wurtzite SZn (P6_3mc, #186), (0001) biaxial strain, ε∥ = -3%, ε⊥ = 0 by DFT-PBEsol (remark: doubtful) -> energy relative to the unstrained cell 24.05 meV/atom
AuHgSn8 (C222), +0.8% uniaxial strain along [100] by PET-MAD-S 1.6 (machine-learned potential) -> energy relative to the unstrained cell 0.203 meV/atom, uniaxial stress, positive in tension 0.310 GPa
GeSSe (P3m1, #156), under uniaxial strain of -1.5% in the [0001] direction by DFT (LDA) -> energy relative to the unstrained cell 0.496 meV/atom, uniaxial stress, positive in tension -0.526 GPa
AlGaNP (P3m1, #156), biaxial ε∥ = -3%, (0001) plane by DFT-PBE -> energy relative to the unstrained cell 19.14 meV/atom, mean in-plane stress, positive in tension -6.816 GPa
α-Ti (P6_3/mmc, #194), biaxial ε∥ = -3.6%, (0001) plane by spline MEAM (force field) -> energy relative to the unstrained cell 33.75 meV/atom, mean in-plane stress, positive in tension -9.116 GPa
InGaP2 (P3m1), +3.6% uniaxial strain along [0001], other dimensions held by PW91 -> energy relative to the unstrained cell 12.85 meV/atom, uniaxial stress, positive in tension 4.830 GPa
zinc-blende CdSe (F-43m, #216), biaxial ε∥ = +0.8%, (001) plane by MACE-MPA-0 (machine-learned potential) -> energy relative to the unstrained cell 0.388 meV/atom, mean in-plane stress, positive in tension 0.256 GPa
rutile O2Sn, biaxial ε∥ = -2%, (001) plane by AM05+SOC -> energy relative to the unstrained cell 9.629 meV/atom, mean in-plane stress, positive in tension -6.167 GPa
zinc-blende AlP (F-43m, #216), biaxial ε∥ = -3%, (001) plane by GFN1-xTB (tight binding) -> energy relative to the unstrained cell 13.29 meV/atom, mean in-plane stress, positive in tension -3.443 GPa
MnSe (R-3m, #166), biaxial ε∥ = +0.75%, (0001) plane by PET-OMat-S (machine-learned potential) -> energy relative to the unstrained cell 0.634 meV/atom, mean in-plane stress, positive in tension 0.692 GPa
AsGePZn (I2_12_12_1, #24), under uniaxial strain of -1% in the [010] direction by DFT-PBE -> energy relative to the unstrained cell 0.554 meV/atom, uniaxial stress, positive in tension -0.774 GPa
antifluorite Rb2Se, (001) biaxial strain, ε∥ = -2.25%, ε⊥ = 0 by PET-OMat-S+D3(BJ) (machine-learned potential) -> energy relative to the unstrained cell 4.870 meV/atom, mean in-plane stress, positive in tension -0.860 GPa
NiRu (R-3m, #166), biaxial ε∥ = +0.75%, (0001) plane by PET-MAD-S 1.6 (machine-learned potential) -> energy relative to the unstrained cell 2.437 meV/atom, mean in-plane stress, positive in tension 4.202 GPa
AlN (F-43m), +2% biaxial strain in the (111) plane by MACE-MPA-0+D3(BJ) (machine-learned potential) -> energy relative to the unstrained cell 12.44 meV/atom, mean in-plane stress, positive in tension 9.190 GPa
N2SiZn (P3m1, #156), (10-10) biaxial strain, ε∥ = +2%, ε⊥ = 0 by PET-OMAD-S (machine-learned potential) -> energy relative to the unstrained cell 10.96 meV/atom, mean in-plane stress, positive in tension 7.946 GPa
BrCu-IV, (001) biaxial strain, ε∥ = +2.25%, ε⊥ = 0 by PBE+D3(BJ) (remark: doubtful: a control may not isolate what it is meant to, or may not be quite as described) -> energy relative to the unstrained cell 2.334 meV/atom, mean in-plane stress, positive in tension 1.573 GPa